Within DFT (r2SCAN), CsTh₂ZrAs₄ (space group No. 166) is found to have a magnetic moment of 0.00 μB per formula unit.
BaMoAsPO₈ (space group No. 8) was studied in MS2 (remark: another spin order may be lower), where its magnetic moment equals 2.00 μB per formula unit.
Within DFT (r2SCAN), NaGaTi₂O₂ (space group No. 187) (remark: the magnetic order is undecided) is found to have a magnetic moment of 1.43 μB per formula unit.
Within r2SCAN+rVV10, Pb₄Bi₂Se₇ (space group No. 12) is found to have a magnetic moment of 0.00 μB per formula unit.
Within DFT (r2SCAN), HfMnRuIr (space group No. 216) is found to have a magnetic moment of 4.27 μB per formula unit.
C15 LuFe₂ was studied in DFT (r2SCAN), where its magnetic moment equals 3.68 μB per formula unit.
Ta2WCN2 (space group Amm2) was studied in DFT (r2SCAN), where its magnetic moment equals 0.00 μB per formula unit.
Within DFT (PBE), chalcopyrite MgSnAs₂ is found to have a magnetic moment of 0.00 μB per formula unit.
Within r2SCAN+D4, lanthanum sulfide bromide (LaSBr) (space group No. 129) is found to have a magnetic moment of 0.00 μB per formula unit.
Within DFT (r2SCAN), Cd₃(CO₃)(SeO₃)(OH)₂ (space group No. 62) is found to have a magnetic moment of 0.00 μB per formula unit.
Zn₇Be₇Se₁₀S₄ (space group No. 43) was studied in DFT (r2SCAN), where its magnetic moment equals 0.00 μB per formula unit.
BaLa₄Ti₄O₁₅ (space group No. 158) was studied in DFT (r2SCAN), where its magnetic moment equals 0.00 μB per formula unit.
HfGa2-type TiAl₂ was studied in DFT (r2SCAN), where its magnetic moment equals 0.00 μB per formula unit.
Within DFT (r2SCAN), Pr₂W₂C₃ (space group No. 12) (remark: 4f moments left out) is found to have a magnetic moment of 0.00 μB per formula unit.
CsKLiGaF6 (space group R-3m) was studied in DFT (r2SCAN), where its magnetic moment equals 0.00 μB per formula unit.
LiPrGe (space group No. 189) was studied in DFT (r2SCAN) (remark: another spin order may be lower), where its magnetic moment equals 2.01 μB per formula unit.